1. Cs4KBi4 (space group C2/m): r²SCAN+rVV10 volume of the conventional unit cell (Z = 2) 893.3 Å³
2. Fe5O8 (space group P43212): r²SCAN+U volume of the conventional unit cell (Z = 4) 580.3 Å³, volume per atom 11.16 Å³
3. SSe9Sn3Zr2 (space group P3m1): r²SCAN+D3(BJ) volume of the conventional unit cell (15 atoms) 384.2 Å³
4. C2SiTi3 (space group P63/mmc): vdW-DF2 volume of the conventional unit cell 152.8 Å³, number of atoms in the cell 12